Calculated properties

r2SCAN+SOC predicts that mobile holes (h⁺) in monoclinic In₂SiTe₆ in C2/c (remark: The undoped crystal's own electrons and holes change the coefficient by 10 μV/K or more up to 10¹⁹ per cm³ at 900 K, and the second set's often at heavier doping and lower temperature too. Those values, of which some even have their sign reversed, hang on the gap, and on giving electrons and holes the same relaxation time. r2SCAN usually makes a gap too narrow. HSE06 gives these bands a gap of 1.22 eV) has a Seebeck coefficient α for a doping density of 1e+18/cm³ at 900 K of -60 uV/K, a Seebeck coefficient α for a doping density of 1e+19/cm³ at 900 K of 455 uV/K, a Seebeck coefficient α for a doping density of 1e+20/cm³ at 900 K of 327 uV/K and a Seebeck coefficient α for a doping density of 1e+21/cm³ at 900 K of 132 uV/K.